Ga1 O6 Sc1 Zn3 in R3m, No. 160 by PBEsol -> conventional cell volume (hexagonal axes, 33 atoms) 377.7 Å³, volume per atom 11.45 Å³
α-Mg by PBEsol -> cell volume V 44.95 Å³, number of atoms in the cell 2
Al1 Ru1 in Pmmn, No. 59 by PBEsol -> conventional cell volume 54.85 Å³, number of formula units Z 2, volume per atom 13.71 Å³
LiVSi2O6 clinopyroxene in C2/c, No. 15 by r2SCANh -> unit cell volume (40 atoms) 412.0 Å³, volume per atom 10.30 Å³
B2 ScRh by PBEsol -> unit-cell volume 32.38 Å³, number of formula units Z 1
Hf2 Rh1 Ta3 in R-3m, No. 166 by OFR2 -> unit-cell volume (hexagonal axes) 335.6 Å³, number of formula units Z 3
ordered ZrSi0.75Ge0.25Te0.5Se0.5 in Fmm2, No. 42 by PBEsol -> unit cell volume 941.8 Å³, number of atoms in the cell 48
Au1 Ga1 Ti1 Zn1 in P-1, No. 2 by LDA -> unit cell volume 59.44 Å³, number of formula units Z 1
SiO2 in I-4m2 by rigid-ion Morse (force field) -> unit cell volume 655.4 Å³, number of atoms in the cell 30
K2CaMnI6 in R-3 by r2SCAN+U+rVV10 -> volume of the unit cell (hexagonal axes, 30 atoms) 1192 Å³
Be2 C1 in Fm-3m, No. 225 by r2SCAN -> unit cell volume (Z = 4) 80.88 Å³
Ta in R-3m, No. 166 by r2SCAN-L -> unit cell volume (hexagonal axes, 9 atoms) 168.2 Å³